DFT results

Na4SiS4 in No. 114 was studied in r2SCANh, where its computed bandgap equals 4.0 eV.
Within r²SCAN, CsAu2As in No. 63 is found to have a computed bandgap of 1.1 eV.
Within r2SCAN+D3(BJ), fcc Ca in Fm-3m is found to have a computed bandgap of 0.0 eV. As measured, it has a band gap of 0 eV (fcc, a metal, no gap).
Within GGA-PBEsol, the w-BN(11-20) surface (8.9 Å slab) is found to have a computed bandgap of 3.8 eV. In experiments on bulk BN (phase not stated), the band gap is 6.4 eV (300 K, indirect).
Ba2PtThO6 in No. 225 was studied in HSE, where its computed bandgap equals 4.2 eV.
Within r²SCAN, TlMnScSe3 in No. 160 is found to have a computed bandgap of 1.3 eV.
Li2SeI6 in C2/m was studied in HSE, where its computed bandgap equals 1.6 eV.
Within LDA, WSiC2 in No. 160 is found to have a computed bandgap of 0.0 eV.